CsLaSiS4 (P21/m) was studied in r2SCAN+rVV10, where its electrons per atom (filled shells, S 3p) equals 4.8 and its band centre from the valence band top (filled shells, S 3p) equals -1.70 eV. KGa3 (I-4m2) was studied in r²SCAN, where its electrons per atom (filled shells, K 3p) equals 6.0, its band centre from the valence band top (filled shells, K 3p) equals -15.62 eV, its electrons per atom (filled shells, Ga 4s) equals 1.1, its band centre from the valence band top (filled shells, Ga 4s) equals -6.43 eV, its electrons per atom (filled shells, Ga 4p) equals 2.2 and its band centre from the valence band top (filled shells, Ga 4p) equals -3.19 eV. Within r²SCAN, CaPb(BO3)2 (R-3) is found to have an electrons per atom (filled shells, O 2p) of 5.0 and a band centre from the valence band top (filled shells, O 2p) of -2.55 eV. Rb2TlMn2Cl7 (I4/mmm) was studied in r2SCAN+U+rVV10, where its electrons per atom (filled shells, Rb 4p) equals 6.0, its band centre from the valence band top (filled shells, Rb 4p) equals -9.18 eV, its electrons per atom (filled shells, Tl 6s) equals 2.0, its band centre from the valence band top (filled shells, Tl 6s) equals -3.09 eV, its electrons per atom (filled shells, Tl 6p) equals 0.7 and its electrons per atom (filled shells, Mn 3d) equals 5.2. MnPd4Au4 (I4/mmm) was studied in r²SCAN, where its electrons per atom (filled shells, Mn 3d) equals 5.4, its band centre from the Fermi level (filled shells, Mn 3d) equals -3.13 eV, its electrons per atom (filled shells, Pd 4d) equals 9.4, its band centre from the Fermi level (filled shells, Pd 4d) equals -2.33 eV, its electrons per atom (filled shells, Au 5d) equals 9.7 and its band centre from the Fermi level (filled shells, Au 5d) equals -4.28 eV. Within r2SCAN+rVV10, CuMnTe4 (P21/c) is found to have an electrons per atom (filled shells, Te 5p) of 4.4 and a band centre from the Fermi level (filled shells, Te 5p) of -3.39 eV. Y6Ir5Cu (Immm) was studied in r²SCAN, where its electrons per atom (filled shells, Y 4d) equals 2.1, its band centre from the Fermi level (filled shells, Y 4d) equals -2.76 eV, its electrons per atom (filled shells, Ir 5d) equals 8.1, its band centre from the Fermi level (filled shells, Ir 5d) equals -2.55 eV, its electrons per atom (filled shells, Cu 3d) equals 9.7 and its band centre from the Fermi level (filled shells, Cu 3d) equals -3.12 eV. Ba2CaIr4Ge4 (Cmcm) was studied in r²SCAN, where its electrons per atom (filled shells, Ge 4p) equals 3.1 and its band centre from the Fermi level (filled shells, Ge 4p) equals -3.39 eV. Within r2SCAN+rVV10, C7H10N6O8 (C2/c) is found to have an electrons per atom (filled shells, N 2p) of 3.8 and a band centre from the valence band top (filled shells, N 2p) of -4.98 eV. Within r²SCAN, LaRh2Si (Cmcm) is found to have an electrons per atom (filled shells, La 5d) of 2.0, a band centre from the Fermi level (filled shells, La 5d) of -2.60 eV, an electrons per atom (filled shells, La 4f) of 0.2, a band centre from the Fermi level (filled shells, La 4f) of -1.89 eV, an electrons per atom (filled shells, Rh 4d) of 8.4 and a band centre from the Fermi level (filled shells, Rh 4d) of -2.68 eV. Y3Ir2 (R-3c) was studied in r²SCAN, where its electrons per atom (filled shells, Y 4d) equals 1.9, its band centre from the Fermi level (filled shells, Y 4d) equals -2.27 eV, its electrons per atom (filled shells, Ir 5d) equals 8.2 and its band centre from the Fermi level (filled shells, Ir 5d) equals -2.47 eV. Within r2SCAN+rVV10, MnTaS4 (P2/m) is found to have an electrons per atom (filled shells, Mn 3d) of 5.3, a band centre from the Fermi level (filled shells, Mn 3d) of -3.78 eV, an electrons per atom (filled shells, Ta 5d) of 3.6, an electrons per atom (filled shells, S 3p) of 4.5 and a band centre from the Fermi level (filled shells, S 3p) of -3.59 eV. ZrWRh6 (P4/mmm) was studied in r²SCAN, where its electrons per atom (filled shells, Zr 4d) equals 2.9, its band centre from the Fermi level (filled shells, Zr 4d) equals -3.09 eV, its electrons per atom (filled shells, W 5d) equals 4.7, its band centre from the Fermi level (filled shells, W 5d) equals -3.53 eV, its electrons per atom (filled shells, Rh 4d) equals 8.2 and its band centre from the Fermi level (filled shells, Rh 4d) equals -3.02 eV. Within r2SCAN+rVV10, Tl6Br3ClF2 (C2/m) is found to have an electrons per atom (filled shells, Tl 6s) of 1.9, a band centre from the valence band top (filled shells, Tl 6s) of -3.92 eV, an electrons per atom (filled shells, Tl 6p) of 0.6, a band centre from the valence band top (filled shells, Tl 6p) of -3.22 eV, an electrons per atom (filled shells, Br 4p) of 5.3 and a band centre from the valence band top (filled shells, Br 4p) of -2.12 eV. Mg8Pd2Pt (Immm) was studied in r²SCAN, where its electrons per atom (filled shells, Pd 4d) equals 9.7, its band centre from the Fermi level (filled shells, Pd 4d) equals -3.31 eV, its electrons per atom (filled shells, Pt 5d) equals 9.5 and its band centre from the Fermi level (filled shells, Pt 5d) equals -3.30 eV. C12H20BPSi (P21) was studied in r2SCAN+rVV10, where its electrons per atom (filled shells, P 3p) equals 2.7, its band centre from the valence band top (filled shells, P 3p) equals -4.10 eV, its electrons per atom (filled shells, H 1s) equals 0.7 and its band centre from the valence band top (filled shells, H 1s) equals -4.39 eV. Within r2SCAN+rVV10, Y3SnTe2 (Immm) is found to have an electrons per atom (filled shells, Te 5s) of 1.6, a band centre from the Fermi level (filled shells, Te 5s) of -12.68 eV, an electrons per atom (filled shells, Te 5p) of 4.5 and a band centre from the Fermi level (filled shells, Te 5p) of -4.36 eV. Ba3Ag4Sn8 (C2/m) was studied in r²SCAN, where its electrons per atom (filled shells, Ba 5p) equals 6.0, its band centre from the Fermi level (filled shells, Ba 5p) equals -14.19 eV, its electrons per atom (filled shells, Ag 4d) equals 9.8, its band centre from the Fermi level (filled shells, Ag 4d) equals -5.17 eV, its electrons per atom (filled shells, Sn 5s) equals 1.6 and its band centre from the Fermi level (filled shells, Sn 5s) equals -7.34 eV. Within r²SCAN, TaPd4Pt4 (I4/mmm) is found to have an electrons per atom (filled shells, Ta 5d) of 3.6, a band centre from the Fermi level (filled shells, Ta 5d) of -3.82 eV, an electrons per atom (filled shells, Pd 4d) of 9.2, a band centre from the Fermi level (filled shells, Pd 4d) of -2.91 eV, an electrons per atom (filled shells, Pt 5d) of 9.0 and a band centre from the Fermi level (filled shells, Pt 5d) of -3.40 eV. BaAm2S4 (Pnma) was studied in r2SCAN+rVV10, where its electrons per atom (filled shells, Ba 5p) equals 6.0, its band centre from the Fermi level (filled shells, Ba 5p) equals -12.77 eV, its electrons per atom (filled shells, Am 6d) equals 2.0, its electrons per atom (filled shells, Am 5f) equals 6.4, its band centre from the Fermi level (filled shells, Am 5f) equals -0.83 eV and its electrons per atom (filled shells, S 3p) equals 4.7. Within r2SCAN+rVV10, RbPaPo3 (P63/mmc) is found to have an electrons per atom (filled shells, Rb 4p) of 6.0, a band centre from the Fermi level (filled shells, Rb 4p) of -12.01 eV, an electrons per atom (filled shells, Pa 6d) of 2.9, a band centre from the Fermi level (filled shells, Pa 6d) of -3.25 eV, an electrons per atom (filled shells, Pa 5f) of 1.7 and a band centre from the Fermi level (filled shells, Pa 5f) of -1.35 eV. quaternary Heusler MnFeNiGa was studied in r²SCAN, where its electrons per atom (filled shells, Mn 3d) equals 5.7, its band centre from the Fermi level (filled shells, Mn 3d) equals -2.60 eV, its electrons per atom (filled shells, Fe 3d) equals 6.9, its band centre from the Fermi level (filled shells, Fe 3d) equals -2.11 eV, its electrons per atom (filled shells, Ni 3d) equals 8.9 and its band centre from the Fermi level (filled shells, Ni 3d) equals -2.18 eV. Within r2SCAN+rVV10, SrLaAuSe3 (Cmcm) is found to have an electrons per atom (filled shells, La 5d) of 1.9, an electrons per atom (filled shells, La 4f) of 0.2, a band centre from the valence band top (filled shells, La 4f) of -1.27 eV, an electrons per atom (filled shells, Au 5d) of 9.6, a band centre from the valence band top (filled shells, Au 5d) of -3.71 eV and an electrons per atom (filled shells, Se 4p) of 4.9. Ba3Au8Sn3 (C2/m) was studied in r²SCAN, where its electrons per atom (filled shells, Ba 5p) equals 6.0, its band centre from the Fermi level (filled shells, Ba 5p) equals -13.65 eV, its electrons per atom (filled shells, Au 5d) equals 9.7, its band centre from the Fermi level (filled shells, Au 5d) equals -4.50 eV, its electrons per atom (filled shells, Sn 5s) equals 1.7 and its band centre from the Fermi level (filled shells, Sn 5s) equals -7.30 eV. Within r2SCAN+rVV10, HgHfS2 (R3m) is found to have an electrons per atom (filled shells, Hg 5d) of 10, a band centre from the valence band top (filled shells, Hg 5d) of -5.07 eV, an electrons per atom (filled shells, Hf 5d) of 2.6, an electrons per atom (filled shells, S 3p) of 4.6 and a band centre from the valence band top (filled shells, S 3p) of -3.56 eV. Within r²SCAN, Co2Rh4GaAl (P4/mmm) is found to have an electrons per atom (filled shells, Ga 4p) of 2.3, a band centre from the Fermi level (filled shells, Ga 4p) of -3.94 eV, an electrons per atom (filled shells, Al 3p) of 2.2 and a band centre from the Fermi level (filled shells, Al 3p) of -3.99 eV. YAu2Al3 (C2/m) was studied in r²SCAN, where its electrons per atom (filled shells, Y 4d) equals 2.1, its band centre from the Fermi level (filled shells, Y 4d) equals -2.39 eV, its electrons per atom (filled shells, Au 5d) equals 9.5, its band centre from the Fermi level (filled shells, Au 5d) equals -5.91 eV, its electrons per atom (filled shells, Al 3p) equals 2.4 and its band centre from the Fermi level (filled shells, Al 3p) equals -3.76 eV. AgTaMoO6 (P-31c) was studied in r²SCAN, where its electrons per atom (filled shells, O 2p) equals 4.8 and its band centre from the valence band top (filled shells, O 2p) equals -3.86 eV. La2ScSb2 (P4/mbm) was studied in r2SCAN+rVV10, where its electrons per atom (filled shells, La 5d) equals 2.3, its band centre from the Fermi level (filled shells, La 5d) equals -2.30 eV, its electrons per atom (filled shells, La 4f) equals 0.2, its band centre from the Fermi level (filled shells, La 4f) equals -1.88 eV, its electrons per atom (filled shells, Sc 3d) equals 1.6 and its band centre from the Fermi level (filled shells, Sc 3d) equals -1.43 eV. Within r2SCAN+rVV10, Rb3SnBiSb2 (Cm) is found to have an electrons per atom (filled shells, Bi 6s) of 1.8, a band centre from the Fermi level (filled shells, Bi 6s) of -10.57 eV, an electrons per atom (filled shells, Bi 6p) of 3.9, a band centre from the Fermi level (filled shells, Bi 6p) of -1.74 eV, an electrons per atom (filled shells, Sb 5s) of 1.7 and a band centre from the Fermi level (filled shells, Sb 5s) of -9.50 eV. Within r²SCAN, Rh2PdSn2 (P4/mbm) is found to have an electrons per atom (filled shells, Sn 5p) of 2.5 and a band centre from the Fermi level (filled shells, Sn 5p) of -3.99 eV. Sr3Ag2Ga9 (Immm) was studied in r²SCAN, where its electrons per atom (filled shells, Ag 4d) equals 9.8, its band centre from the Fermi level (filled shells, Ag 4d) equals -5.25 eV, its electrons per atom (filled shells, Ga 4s) equals 1.2, its band centre from the Fermi level (filled shells, Ga 4s) equals -6.44 eV, its electrons per atom (filled shells, Ga 4p) equals 2.4 and its band centre from the Fermi level (filled shells, Ga 4p) equals -2.95 eV.